At the DFT (r2SCAN) level, In3Nb13 [Amm2] shows an electronic density of states at the Fermi level N(E_F) of 0.91 per eV per atom. At the r2SCAN+U level, MnTeO4 [Cmmm] shows a largest sphere-integrated spin magnetic moment of 4.08 Bohr magnetons. At the r2SCAN+SOC level, MgCu2SiSe3S [Cm] shows a Seebeck coefficient at zero doping and 900 K with 1/τ(E) ∝ DOS(E) of -784 μV K⁻¹. At the r2SCAN+U level, VMgP2O7 [P-1] shows an average Bader volume of Mg of 4.9 Å^3, an average Bader volume of V of 11.1 Å^3, an average Bader volume of P of 2.6 Å^3 and an average Bader volume of O of 14.1 Å^3. According to DFT (r2SCAN), tetragonal Nb5Ge3 (no spin) has an E_form of -0.54 eV per atom. According to DFT (r2SCAN), Na2Ag2NpSe4 [C2/m] has a Np spin moment magnitude (with SOC) of 2.93 Bohr magnetons. At the HSE06+SOC level, the junction between Zn0.0625Cd0.9375Se and MgSe (substrate: Zn0.375Cd0.625Se(001)) shows a conduction band offset of MgSe with respect to Zn0.0625Cd0.9375Se of 1.25 eV, a valence band offset of Zn0.0625Cd0.9375Se with respect to MgSe of 0.891 eV, a calculated E_g(Zn0.0625Cd0.9375Se) of 1.38 eV and a calculated E_g(MgSe) of 3.52 eV. At the r2SCAN with HSE06 band edges level, Cl on O's site in AgTaO3 [R-3c] (in equilibrium with the phases into which the crystal would decompose) (remark: further charges may be stable) shows a defect formation energy ΔH_D,q (q = 0, E_F = E_V) of 4.68 eV. According to DFT (r2SCAN), a-La–Si–O–N (21.3 at.% La, 16.7 at.% Si, 55.2 at.% O and 6.8 at.% N) (remark: a learned potential made the glass) has a calculated energy gap including band tails of 3.694 eV. At the DFT (r2SCAN) level, Na3Sm3HfS8 [R-3m] (remark: 4f levels left out) shows an energy above the convex hull of 9 meV atom⁻¹, a mass density of 4.31 g/cm³ and a formation energy E_f calculated with spin–orbit coupling (SOC) of -2.041 eV per atom. According to DFT (r2SCAN), Ag2Mg3Ba [P6/mmm] has an electronic density of states at the Fermi level N(E_F) of 0.52 per eV per atom. According to optB88-vdW, PbMn4Sc4Si3 [I4mm] (spins ferromagnetic) has a total magnetic moment per atom of 0.70 μ_B/atom. At the DFT (r2SCAN) level, Cu2CoGeS4 [I-42m] shows an average Bader charge of Cu of 0.55 e, an average Bader charge of Co of 0.90 e, an average Bader charge of Ge of 1.33 e and an average Bader charge of S of -0.83 e. According to DFT (r2SCAN), HfGaSe [P4/nmm] has a wavelength of the dip in R(λ) of 510 nm and a R_min at the reflectivity dip of 33 %. According to r2SCAN+SOC, Mn2Sc5C7 [Cmmm] has a magnetocrystalline anisotropy constant of 0.075 MJ/m³ and a magneto-crystalline anisotropy energy E_MCA of 0.039 meV per magnetic atom. At the r2SCAN+rVV10 with HSE06 band edges level, a KCl(100)/Ca2AsI(0001) stack, coincidence cell 2 shows a valence band offset of KCl with respect to Ca2AsI of -2.18 eV and a conduction band offset of KCl with respect to Ca2AsI of 2.31 eV. According to r2SCAN+rVV10, Y6PtTe5 [C2/m] has a volume-normalized absorption cross section of a small nanosphere in water (400–700 nm) of 12 μm²/μm³ and a volume-normalized absorption cross section of a small nanosphere in water (700–1350 nm) of 8.9 μm²/μm³. At the DFT (r2SCAN) level, the Zn2Ag2Lu3(112) surface [I4/mmm] shows a surface energy σ of 1.35 J m-2. At the DFT (r2SCAN) level, BaLi2SiO4 [P6_3cm] (remark: signs depend on the cell's orientation) shows a d15 coefficient of 1.9 pC/N, a d31 coefficient of 4.8 pC/N and a d33 coefficient of -11.1 pC/N. According to DFT (r2SCAN), FePt12In3 [P4/mmm] has a local magnetic moment on Fe of 3.62 Bohr magnetons. At the DFT (PBEsol) level, CuGaTi2S6 [R3] shows an E_form of -0.94 eV per atom. At the DFT (r2SCAN) level, Ni6NbTi [P-6m2] shows an electronic density of states at the Fermi level N(E_F) of 0.52 per eV per atom. At the DFT (r2SCAN) level, Mo2Sc5 [I4/mmm] shows a V/N of 21.9 Å³ per atom. At the PBEsol+DMFT level, MoP2 [Cmc2_1] shows a largest long-lived d-shell local moment in the paramagnetic state of 0.069 Bohr magnetons, an instantaneous d-shell moment (maximum over sites) of 1.706 Bohr magnetons and a quasiparticle mass enhancement of 1.082.